Calculated properties

DFT-r2SCAN gives L12 ZrAl3 in Pm-3m a W_adh with a sapphire (0001) substrate from r²SCAN of 0.75 J m-2.